Simulation summary

PBEsol run on CsCl-type PdIn finished: unit cell volume (2 atoms) = 34.24 Å³, volume per atom = 17.12 Å³